DFT results

orthorhombic Rb2PdPtO4 (#38), -1.2% biaxial strain in the (100) plane
functional: r2SCAN meta-GGA
longest distance from O to its first shell of neighbours: 1.971 Å
strain normal to the (100) plane: 0.311 %